Computed values

With r²SCAN+rVV10, we obtain for Ba3InS4Cl (I4/mcm) a shortest In–S distance of 2.44 Å, a shortest Ba–S distance of 3.02 Å and a shortest Ba–Cl distance of 3.16 Å.
Calculations on TiVAl₂ (P4/mmm, no. 123) with DFT-r2SCAN yield a minimum Al–Al interatomic distance of 2.78 Å and a shortest Ti–V distance of 2.78 Å.
Calculations on Sr₂Ir₃PdSn₄ (P4̄m2, no. 115) with DFT-r2SCAN yield a shortest Ir–Sn distance of 2.61 Å, a shortest Pd–Sn distance of 2.66 Å and a shortest Sr–Ir distance of 3.48 Å.
With r²SCAN+rVV10, we obtain for TlHI₂ (P2₁/c, no. 14) a shortest H–I distance of 1.71 Å and a shortest Tl–I distance of 3.39 Å.
Calculations on Sr₃Sb₂ (I4̄2d, no. 122) with r²SCAN+rVV10 yield a shortest Sr–Sb distance of 3.24 Å.
Calculations on EuAl2Te4 (P4/nbm) with r²SCAN+rVV10 yield a shortest Al–Te distance of 2.63 Å and a shortest Eu–Te distance of 3.45 Å.
Calculations on C₁₄H₁₂CoN₈ (P1̄, no. 2) with r²SCAN+rVV10 yield a shortest C–H distance of 1.08 Å, a minimum N–N interatomic distance of 1.15 Å, a shortest C–N distance of 1.33 Å, a minimum C–C interatomic distance of 1.36 Å and a shortest Co–N distance of 1.98 Å.
Calculations on Y₅Pa₂O₁₂ (C2/m, no. 12) with DFT-r2SCAN yield a shortest Pa–O distance of 2.12 Å and a shortest Y–O distance of 2.19 Å.
Calculations on Cs₃Sr₂PaS₆ (C2/m, no. 12) with r²SCAN+rVV10 yield a shortest Pa–S distance of 2.67 Å, a shortest Sr–S distance of 2.99 Å and a shortest Cs–S distance of 3.43 Å.
Calculations on Ba₂FeZrO₆ (Fm3̄m, no. 225) with r²SCAN+U yield a shortest Fe–O distance of 1.98 Å, a shortest Zr–O distance of 2.09 Å and a shortest Ba–O distance of 2.88 Å.
With r²SCAN+rVV10, we obtain for C7H5CaNO5 (P21/c) a shortest O–H distance of 0.98 Å, a shortest C–H distance of 1.08 Å, a shortest C–O distance of 1.24 Å, a shortest C–N distance of 1.33 Å, a minimum C–C interatomic distance of 1.39 Å and a shortest Ca–O distance of 2.30 Å.
Calculations on V₇Zn (R3̄m, no. 166) with DFT-r2SCAN yield a minimum V–V interatomic distance of 2.50 Å and a minimum Zn–Zn interatomic distance of 2.52 Å.
Calculations on YZn₉In₂ (R3̄m, no. 166) with DFT-r2SCAN yield a minimum Zn–Zn interatomic distance of 2.54 Å, a shortest Zn–In distance of 3.00 Å and a shortest Y–Zn distance of 3.09 Å.
With DFT-r2SCAN, we obtain for BaCa₂Ag (Cmcm, no. 63) a shortest Ca–Ag distance of 3.21 Å and a shortest Ba–Ag distance of 3.53 Å.
With DFT-r2SCAN, we obtain for La₅ZnPb₃ (P6₃/mcm, no. 193) a shortest La–Zn distance of 3.17 Å, a shortest La–Pb distance of 3.30 Å and a minimum La–La interatomic distance of 3.48 Å.
With r²SCAN+rVV10, we obtain for CsBeGaI₄ (P2₁/m, no. 11) a shortest Be–I distance of 2.41 Å, a shortest Ga–I distance of 3.09 Å and a shortest Cs–I distance of 3.70 Å.
With DFT-r2SCAN, we obtain for Mg₂GaSi (Amm2, no. 38) a shortest Ga–Si distance of 2.46 Å, a shortest Mg–Ga distance of 2.70 Å and a shortest Mg–Si distance of 2.70 Å.
Calculations on C4H11BBrF4N (P21/m) with r²SCAN+rVV10 yield a shortest C–H distance of 1.08 Å, a shortest B–F distance of 1.40 Å, a shortest C–N distance of 1.50 Å and a shortest C–Br distance of 1.93 Å.
Calculations on Mg4NiZn3 (P4/mmm) with DFT-r2SCAN yield a shortest Mg–Ni distance of 2.65 Å and a shortest Mg–Zn distance of 2.78 Å.
With DFT-r2SCAN, we obtain for Sr₃Pd₈Ag (R3m, no. 160) a minimum Pd–Pd interatomic distance of 2.70 Å, a shortest Pd–Ag distance of 3.03 Å and a shortest Sr–Pd distance of 3.07 Å.
With DFT-r2SCAN, we obtain for TiCuZn₂ (P4/mmm, no. 123) a shortest Cu–Zn distance of 2.53 Å and a shortest Ti–Zn distance of 2.78 Å.
With DFT-r2SCAN, we obtain for Mn₅PdPt₆ (Immm, no. 71) a shortest Mn–Pt distance of 2.68 Å and a shortest Mn–Pd distance of 2.75 Å.
With DFT-r2SCAN, we obtain for Ca₂Al₇ (R3̄m, no. 166) a minimum Al–Al interatomic distance of 2.70 Å and a shortest Ca–Al distance of 3.24 Å.
With DFT-r2SCAN, we obtain for TaNbW (Fmm2, no. 42) a shortest Ta–W distance of 2.75 Å and a shortest Nb–W distance of 2.77 Å.
With DFT-r2SCAN, we obtain for Nb11Co4Ir9 (Cmmm) a shortest Nb–Co distance of 2.49 Å, a shortest Nb–Ir distance of 2.62 Å, a shortest Co–Ir distance of 2.64 Å and a minimum Nb–Nb interatomic distance of 2.69 Å.
With DFT-r2SCAN, we obtain for Zn₇Ga₆ (R3̄m, no. 166) a minimum Zn–Zn interatomic distance of 2.54 Å, a minimum Ga–Ga interatomic distance of 2.62 Å and a shortest Zn–Ga distance of 2.77 Å.
With r²SCAN+rVV10, we obtain for Ca₄Au₂Bi₅ (P2/m, no. 10) a minimum Au–Au interatomic distance of 2.78 Å, a shortest Au–Bi distance of 2.96 Å, a shortest Ca–Au distance of 3.05 Å and a minimum Bi–Bi interatomic distance of 3.32 Å.
Calculations on CsRbNaP (P3̄m1, no. 164) with r²SCAN+rVV10 yield a shortest Na–P distance of 3.05 Å, a shortest Rb–Na distance of 3.51 Å and a shortest Cs–P distance of 3.62 Å.
Calculations on CrNi₅Rh₂ (Pbam, no. 55) with DFT-r2SCAN yield a minimum Ni–Ni interatomic distance of 2.52 Å and a shortest Cr–Rh distance of 2.53 Å.
With DFT-r2SCAN, we obtain for FeNi2 (I41/amd) a shortest Fe–Ni distance of 2.47 Å and a minimum Ni–Ni interatomic distance of 2.49 Å.
Calculations on Mg₈RuPd₂ (Immm, no. 71) with DFT-r2SCAN yield a shortest Mg–Pd distance of 2.73 Å, a shortest Mg–Ru distance of 2.78 Å and a minimum Mg–Mg interatomic distance of 2.82 Å.
Calculations on C₈H₂₂CeCl₃O₃ (P1̄, no. 2) with r²SCAN+rVV10 yield a shortest H–O distance of 0.98 Å, a shortest H–C distance of 1.09 Å, a shortest H–Cl distance of 2.09 Å and a shortest Ce–O distance of 2.45 Å.